Simulation summary

With DFT-r2SCAN, we obtain for Nb6VSn in Pm-3, cubic a DOS at EF of 0.67 per eV per atom.
Calculations on YScTe3 in P21/m, monoclinic with r2SCAN+rVV10 yield a Sc–Te nearest-neighbor distance of 2.89 Å and an Y–Te nearest-neighbor distance of 2.96 Å.